DFT results

## Mn2Pd3 (I4/mmm)
DFT-LDA results
remark: not the ground state
magnetic moment: 8.86 μB/formula unit

## CdBi2 (P-3m1)
r2SCAN+rVV10 results
magnetic moment: 0.00 μB/formula unit

## BaCuF4 (R-3)
GGA-PBE results
magnetic moment: 1.00 μB/formula unit

## Li2Mg4Hf9N14 (P-3m1)
r2SCAN+rVV10 results
magnetic moment: 0.00 μB/formula unit

## AlCrO2(OH)2 (P3m1)
r2SCAN+rVV10 results
magnetic moment: 0.00 μB/formula unit

## ZnNi2O4 (Fd-3m)
GGA-PBEsol results
magnetic moment: 1.99 μB/formula unit

## MnCo (Pm-3m)
optB88-vdW results
magnetic moment: 4.02 μB/formula unit

## Y2MoN3 (P-1)
r²SCAN results
magnetic moment: 0.00 μB/formula unit

## SrAuTeF (P4/nmm)
r²SCAN results
magnetic moment: 0.00 μB/formula unit

## Y7Sc4AlN12 (P3m1)
r2SCANh results
magnetic moment: 0.00 μB/formula unit

## MoNi7 (Fm-3m)
GGA-PBEsol results
magnetic moment: 1.24 μB/formula unit

## Ba4FeIr2O10 (Cmc2_1)
r2SCAN+U results
magnetic moment: 6.00 μB/formula unit

## BaDyFe4O7 (P1)
r2SCAN+U results
remark: 4f moments left out; the magnetic order is undecided
magnetic moment: 1.00 μB/formula unit

## Mn4Fe3 (I4/mmm)
r²SCAN results
magnetic moment: 3.07 μB/formula unit

## La2NS (P6_3/mmc)
r2SCAN+rVV10 results
magnetic moment: 0.00 μB/formula unit

## FeVAs2 (P-3m1)
GGA-PBEsol results
remark: another spin order may be lower
magnetic moment: 1.20 μB/formula unit

## Ba2YTiO5(OH) (Cm)
r²SCAN results
magnetic moment: 0.00 μB/formula unit

## NaFeF3 (Cmcm)
r2SCAN+U results
magnetic moment: 0.00 μB/formula unit

## Nb2Ru2Ir (P4/m)
r²SCAN results
magnetic moment: 0.00 μB/formula unit

## Ti2MnPd2CoAl2 (P-4m2)
PBEsol+SOC results
remark: doubtful
magnetic moment: 0.17 μB/formula unit

## Na2Fe3PdO6 (R-3m)
r²SCAN results
remark: another spin order may be lower
magnetic moment: 4.09 μB/formula unit

## HfWSi (Pnma)
r²SCAN results
magnetic moment: 0.00 μB/formula unit

## Nb4C3 (R-3m)
GGA-PBE results
magnetic moment: 0.00 μB/formula unit

## Mn2PtReF12 (R-3)
r2SCAN+U results
magnetic moment: 0.00 μB/formula unit

## KCrBr3 (Pnma)
r2SCAN+rVV10 results
magnetic moment: 4.0 μB/formula unit

## NiO (R-3m)
mBEEF results
magnetic moment: 0.00 μB/formula unit

## Ru2CrGe (P4/mmm)
r²SCAN results
magnetic moment: 0.00 μB/formula unit

## BaMg2O3 (Cmc2_1)
r²SCAN results
magnetic moment: 0.00 μB/formula unit

## Y3Al4SbSe12 (Pm)
r2SCAN+rVV10 results
magnetic moment: 0.00 μB/formula unit

## D03 Fe3Ni
WC results
magnetic moment: 8.33 μB/formula unit

## AuHg (R-3m)
r²SCAN results
magnetic moment: 0.00 μB/formula unit

## orthorhombic MnNiGe (Pnma)
DFT-LDA results
magnetic moment: 3.08 μB/formula unit